With HSE06, we obtain for NaLi2AsO4 [Pmn21, no. 31] a conventional cell volume of 184.5 Å³ and a number of atoms in the cell of 16.